First-principles data

LaRu₂As₂ [I4/mmm] was studied in r2SCAN+rVV10, where its formation energy per atom equals -0.87 eV per atom.
Tl₂HfBr₆ [Fm3̄m] was studied in hybrid DFT (HSE06), where its computed electronic band gap equals 4.07 eV.
Within r2SCAN+U, LiCrTiO₄ [P4̄m2] is found to have a mass density of 3.92 g/cc and an E_hull (compound itself excluded from the hull) of 8 meV atom⁻¹.
PdTe5Se3 [P3m1] was studied in r2SCAN+rVV10, where its −Re(ε)/Im(ε) at a wavelength of 633 nm equals 0.28, its reflectance at 633 nm equals 69 %, its light transmittance τ_v of a layer of thickness 10 nm under daylight illumination equals 12 %, its 633 nm reflectivity contrast between light polarizations equals 0 points, its average interband ε_2 from 800 to 2500 nm equals 52.8 and its volume-normalized absorption cross-section of a small spherical particle in water, averaged over λ = 700–1350 nm equals 2.5 μm² per μm³.